Computed values

Na₂Cd₃Se₂S₂ [Cmm2] was studied in PET-OMAD-S (machine-learned potential), where its cell volume (18 atoms) equals 468.6 Å³ and its volume per atom equals 26.03 Å³. TiRu2Ni [P4/mmm] was studied in MACE-MPA-0 (machine-learned potential), where its cell volume equals 53.61 Å³ and its number of formula units Z equals 1. Within HSE06+D3, KAs [Cmcm] is found to have a cell volume (Z = 4) of 224.6 Å³. Cs2NaLiSe2 [P-4m2] was studied in r2SCAN meta-GGA, where its cell volume equals 190.4 Å³ and its number of atoms in the cell equals 6.